| Compound | Symmetry | Case | Theory | Result |
|---|---|---|---|---|
| ScHf2Zn6 | P6/mmm | - | r2SCAN meta-GGA | real permittivity ε′ at 633 nm -3.1; imaginary dielectric function ε2(633 nm) 14 |
| Sc₂PtCuGa₄ (1 0 0) surface | Amm2 | terminated by half a layer of ScCu over Ga | r2SCAN meta-GGA | isotropic surface stress f (tensile positive) 1.3 N/m |
| HfCuSn | P63mc | 119Sn Mössbauer spectrum | r2SCAN meta-GGA | δIS (Sn, rel. to CaSnO₃ or SnO₂) 1.47 mm/s; quadrupole splitting ΔEQ of Sn -0.31 mm/s; Sn-site Vzz 3.76 ×10²¹ V/m²; ηQ(Sn) 0.00 |
| Na₄Zn₂SnGe | Amm2 | - | r2SCAN meta-GGA | first-neighbor distance r(Zn–Ge) 2.41 Å; first-neighbor distance r(Zn–Sn) 2.59 Å; first-neighbor distance r(Na–Ge) 3.18 Å; nearest-neighbour spacing d(Na–Na) 3.21 Å |
| Sc₁₂Ni₅Ga | Immm | - | r2SCAN meta-GGA | imaginary dielectric function ε2 (interband only) at 3 eV 12; imaginary dielectric function ε2 (interband only) at 5 eV 6.7 |
| CsLiHgS₂ | Cmme | - | r²SCAN+rVV10 | calculated direct band gap 3.10 eV; calculated energy gap including spin-orbit interaction 2.68 eV |
| Ruddlesden-Popper strontium orthotitanate | I4/mmm | lanthanum substitutional on strontium (La_Sr) | HSE06 hybrid DFT | (1+/0) charge transition level above the VBM 3.52 eV; (1+/0) charge transition level below the CBM 0.00 eV |
| ErAlP2O8 | I-4m2 | - | DFT (PBEsol) | total magnetic moment per atom 0.25 μB per atom |